Compound	Space group	Case	Method	Remark	Result
Sr₅SeS₃Te	Cm, no. 8	-	rev-vdW-DF2	doubtful: it includes the strain energy of another functional's geometry	formation energy -2.13 eV per atom
Sr2Pd3AuSb4	P-4m2	-	DFT (r2SCAN)	-	shortest Pd–Sb distance 2.63 Å; shortest Au–Sb distance 2.76 Å; shortest Sr–Sb distance 3.53 Å
NbO₅As	P4/n, no. 85	As-on-Nb antisite	r²SCAN with HSE06 band edges	further charges may be stable	free-to-bound emission linewidth at 300 K (electron capture in charge state +1) 0.72 eV
Al4SnO7	Pmn21	interstitial Al	r²SCAN with HSE06 band edges	further charges may be stable	number of unpaired electrons per defect of charge +3 0.00; number of unpaired electrons per defect of charge +2 1; number of unpaired electrons per defect of charge +1 0.00
GaVO₄H₂	C2/m, no. 12	-	r²SCAN+rVV10	-	maximum on-site magnetic moment 1.53 μ_B; saturation magnetic polarisation Js 0.00 T; energy of the lowest non-ferromagnetic order relative to the ferromagnetic state -6 meV per magnetic atom
GaAgSe₂	P4̄m2, no. 115	-	r²SCAN+rVV10 shifted to the HSE06 gap	-	calculated offset of the absorption onset above the band gap 0.02 eV; direct-transition absorption onset at α = 10 × 10⁴ cm⁻¹ 2.35 eV; coefficient of direct absorption for 589 nm light 6.6 per μm; ideal solar conversion efficiency of a 0.5 micron thick PV cell without phonon-assisted absorption 29.6 %
Al₂Mg₂S₃Te₂	P3̄m1, no. 164	ultrathin sheet, 1 layer	HSE06+D3	-	cleaving energy 0.19 J/m^2
In₂ZnCu₂S₅	Cm, no. 8	-	DFT (r2SCAN)	-	maximum squared thickness-shear coupling factor 1.9 %; highest e31,f under substrate clamping 0.28 C/m2; maximum piezoelectric energy-harvesting figure of merit (FOM) 0.76 GPa
GeAs₂	Pa3̄, no. 205	-	WC	-	density of states within about 0.4 eV of the Fermi energy 0.363 states/eV per atom
AlGa₂ZnIr₂Ti₃	Amm2, no. 38	-	optB88-vdW	-	volume per atom 15.3 A^3/atom
La4Ag5Sb7	I-42m	-	r²SCAN+rVV10	-	CIELAB lightness L* 72; color coordinate a* 2; yellowness (b*) -5; chroma C* 5
CrRb₂Cl₄	I4/mmm, no. 139	-	r²SCAN+U+rVV10	-	visible light transmittance of a 10 nm film 99 %; spectral width of the indefinite-permittivity range 0.30 eV; interband ε2 averaged over 800–2500 nm 1.4
CrB-type GaSc	-	-	DFT (r2SCAN)	-	magnitude of e²qQ/h at the Ga site 10.8 MHz; max. NQR freq. (Ga) 6.00 MHz
Al₀.₂₉Ti₀.₂₇Zr₀.₂₅La₀.₁₉O₁.₇₆ glass	-	-	r²SCAN+rVV10	a learned potential made the glass	site-averaged Al Born charge 2.97 e; site-averaged La Born charge 4.27 e; site-averaged O Born charge -2.37 e; site-averaged Ti Born charge 4.55 e; site-averaged Zr Born charge 5.09 e
Au₃SbS₃	R3c, no. 161	As-on-S substitution	r²SCAN with HSE06 band edges	-	number of unpaired electrons per defect of charge +1 0.00; number of unpaired electrons per defect of charge 0 1; number of unpaired electrons per defect of charge -1 0.00
C6H2F4O2	P21/c	-	rVV10	-	volume per atom 10.4 A^3/atom
Au₉Zr	C2/m, no. 12	-	DFT (r2SCAN)	-	volume-normalised absorption cross-section of a small spherical particle in water over 400–700 nm 16 μm²/μm³; volume-normalised absorption cross-section of a small spherical particle in water over 700–1350 nm 4.2 μm²/μm³
Ag₂SeO₄	I4̄2m, no. 121	-	hybrid DFT (HSE06)	-	calculated minimum vertical gap between the valence and conduction bands 2.65 eV; calculated band gap in the presence of spin-orbit coupling 1.73 eV
MgCuO₂	I4₁/amd, no. 141	-	r²SCAN+U	-	EFG Vzz (Cu) -16.7 ×10²¹ V/m²; EFG asymmetry (Cu) 0.00; magnitude of e²qQ/h at the Cu site 89.1 MHz; max. NQR freq. (Cu) 44.5 MHz; EFG Vzz (Mg) 1.94 ×10²¹ V/m²; EFG asymmetry (Mg) 0.00
C₂₀H₂₀MnN₂O₈	P1̄, no. 2	-	r²SCAN+rVV10	-	magnetic moment at the Mn site 4.21 μ_B
C₄H₈Li₂N₈O₁₀	P1̄, no. 2	-	r²SCAN + SOC	-	valence-band spin splitting Δv 0.00 meV; valence-band spin-splitting coefficient α 0.00 eV Å; conduction band spin-splitting energy 0.00 meV; spin-splitting strength α in the conduction band 0.00 eV Å
GaAs₁₋ₓSbₓ (x = 0.3125)–GaAs₁₋ₓSbₓ (x = 0.625) heterointerface grown on InP(110)	-	-	HSE06 + SOC	-	conduction band offset ΔEc (positive if lower in GaAs₀.₆₈₇₅Sb₀.₃₁₂₅) 0.299 eV; valence band offset ΔEv (positive if lower in GaAs₀.₃₇₅Sb₀.₆₂₅) -0.204 eV; calculated band gap of GaAs₀.₆₈₇₅Sb₀.₃₁₂₅ 0.549 eV; calculated band gap of GaAs₀.₃₇₅Sb₀.₆₂₅ 0.645 eV
ZrCdN₂	R3̄m, no. 166	-	WC	-	average electron effective mass 0.82 m0
Na2CePrSe4	P2/m	-	r²SCAN+rVV10	-	me* (DOS) 1.3 m0; effective conduction band density of states (300 K) 3.6e+19 cm^-3; splitting between the lowest CB and the next like-spin CB 0.00 eV; density of states effective mass of holes 28 m0; effective valence band density of states (300 K) 3.7e+21 cm^-3; energy offset ΔE to the next same-spin valence band 1.46 eV